With DFT (r2SCAN), we obtain for AuCu4Ta (F-43m, cubic) a theoretical smallest direct gap including spin–orbit coupling (SOC) of 0.39 eV.